Formula; Method; Remark; κ_e + κ_L at 600 K [W/mK]
amorphous tungsten-nickel alloy (61 at.% W and 39 at.% Ni); r2SCAN; "a learned potential made the glass; some cells are partly ordered; this method failed its lab check"; 11.4